Calculated properties

[r2SCAN+U] copper nickel platinum oxide CuNiPt2O6 in Cmmm: effective mass of holes in the c direction = 0.81 mₑ, hole mass along the b-axis = 5.6 mₑ, m_h* (∥ a) = 9.5 mₑ
[r2SCAN+U] InWO4 in P21/c: hole mass along the b-axis = 1.7 mₑ, hole eff. mass (10° from ab-plane normal) = 2.9 mₑ, effective mass of holes at 10° to the a-axis = 4.8 mₑ
[DFT (r2SCAN)] Cs2U3O8(TeO3)2 in P-1: hole effective mass at 21° from [1−10] = 4.7 mₑ, hole effective mass at 16° from [110] = 8.1 mₑ, hole eff. mass (13° from ab-plane normal) = 11 mₑ
[DFT (r2SCAN)] scandium iridium oxide Sc3IrO7 in C2221: hole mass along the b-axis = 2.4 mₑ, m_h* (∥ a) = 3.7 mₑ, effective mass of holes in the c direction = 5.0 mₑ
[r2SCAN+rVV10] CsHgBr in Fmmm: m_h* (∥ a) = 0.23 mₑ, hole mass along the b-axis = 0.33 mₑ, effective mass of holes in the c direction = 11 mₑ
[r2SCAN+rVV10] Mg(H2PO4)2·4H2O in P-1: hole eff. mass (18° from ab-plane normal) = 8.7 mₑ, hole effective mass at 14° from [111] = 23 mₑ
[r2SCAN+rVV10] rubidium yttrium titanium sulfide Rb3Y3TiS8 in R-3m: m_h* (ab plane) = 0.59 mₑ, effective mass of holes in the c direction = 11 mₑ
[r2SCAN+U] LiMn(CO3)2 in P-1: hole effective mass m_h* at 11° from [010] = 6.2 mₑ, hole effective mass at 16° from [1−11] = 13 mₑ, hole effective mass at 11° from [10−1] = 37 mₑ
[DFT (r2SCAN)] Rb2BeO2 in P21/c: m_h* (∥ a) = 3.7 mₑ, hole mass along the b-axis = 13 mₑ
[DFT (r2SCAN)] IrZnSbO6 in P42nm: m_h* (ab plane) = 4.6 mₑ, effective mass of holes in the c direction = 0.87 mₑ
[DFT (r2SCAN)] FrIF2 in R-3m: m_h* (ab plane) = 3.7 mₑ, effective mass of holes in the c direction = 26 mₑ
[r2SCAN+rVV10] francium copper plutonium sulfide FrCuPuS3 in Cmcm: effective mass of holes in the c direction = 0.97 mₑ, m_h* (∥ a) = 5.4 mₑ, hole mass along the b-axis = 28 mₑ